[r2SCAN+rVV10] half-Heusler BiPdLa: magnetic moment = 0.00 μB per formula unit
[r²SCAN] W5Nb5Ta2 (space group C2/m): magnetic moment per formula unit = 0.00 μB
[r²SCAN] Ba3GeO5 (space group I4/mcm): net moment m per formula unit = 0.00 μB
[HSE06] Na3CaCrRe3B8P16 (space group R3m): total spin moment per formula unit = 0.00 μB
[GGA-PBEsol] PdCo2Fe (space group P4mm) (remark: another spin order may be lower): total spin moment = 6.40 μB/formula unit
[HSE06] LiInP (space group P-3m1): magnetic moment = 0.00 μB/formula unit
[r²SCAN] Al8La3Sr (space group P3m1): total magnetic moment = 0.00 μB per formula unit
[BEEF-vdW] VSrO3 (space group P21/m): net moment per formula unit = 1.0 μB